Calculated properties

Compound; Space group; Functional; Average Bader charge of Y [e]; Average Bader charge of Te [e]
monoclinic Y3Te4 (yttrium telluride); #12; r²SCAN+rVV10; 1.78; -1.33